Calculated properties

## Zr2PS2 (R-3m), sheet, 2 layers
DFT-LDA results
cleavage energy: 0.30 J/m^2

## Pt3TeSe5 (R3), sheet, 2 layers
r²SCAN+D3(BJ) results
cleavage energy: 0.48 J/m^2

## NbMo<sub>2</sub>S<sub>2</sub>Se<sub>4</sub> (Cm, monoclinic), sheet, thickness of 2 layers
r²SCAN+D3(BJ) results
cleavage energy: 0.51 J/m^2

## CoC<sub>4</sub>N<sub>2</sub>H<sub>4</sub>Cl<sub>2</sub> (Cmmm, orthorhombic), sheet, 1-layer
rVV10 results
remark: doubtful
cleavage energy: 0.32 J/m^2

## TaSn<sub>2</sub>S<sub>4</sub>Se<sub>2</sub> (C2/m, monoclinic), sheet, 1-layer
r²SCAN+D3(BJ) results
cleavage energy: 0.31 J/m^2

## HfZr2Se2Te4 (Cm), sheet, 1 layer
r²SCAN+D3(BJ) results
cleavage energy: 0.34 J/m^2

## Hf<sub>3</sub>Ti<sub>2</sub>S<sub>10</sub> (C2/m, monoclinic), sheet, thickness of 2 layers
PET-MAD-S 1.6+D3(BJ) (machine-learned potential) results
cleavage energy: 0.41 J/m^2

## Te<sub>2</sub>O<sub>3</sub>F<sub>2</sub> (P-1, triclinic), sheet, 1-layer
r²SCAN+D3(BJ) results
cleavage energy: 0.54 J/m^2

## MnPdTe<sub>2</sub> (R3m, rhombohedral), sheet, thickness of 2 layers
rVV10 results
cleavage energy: 0.53 J/m^2

## GeBi<sub>2</sub>S<sub>4</sub> (R-3m, rhombohedral), sheet, thickness of 2 layers
rVV10 results
cleavage energy: 0.38 J/m^2

## InGaSe<sub>2</sub> (P3m1, trigonal), sheet, thickness of 3 layers
r²SCAN+D3(BJ) results
cleavage energy: 0.26 J/m^2

## HfSSe (C2/m, monoclinic), sheet, thickness of 5 layers
r²SCAN+D3(BJ) results
cleavage energy: 0.34 J/m^2

## Hf<sub>3</sub>Ta<sub>2</sub>Se<sub>10</sub> (C2/m, monoclinic), sheet, thickness of 2 layers
r²SCAN+D3(BJ) results
cleavage energy: 0.41 J/m^2

## Hf<sub>3</sub>ZrSe<sub>6</sub>Te<sub>2</sub> (Cm, monoclinic), sheet, 1-layer
rVV10 results
cleavage energy: 0.38 J/m^2

## Ge3S2I2 (C2/m), sheet, 2 layers
r²SCAN+rVV10 results
cleavage energy: 0.30 J/m^2

## Hf<sub>4</sub>ZrSe<sub>10</sub> (C2/m, monoclinic), sheet, thickness of 2 layers
PET-OMAD-S+D3(BJ) (machine-learned potential) results
cleavage energy: 0.76 J/m^2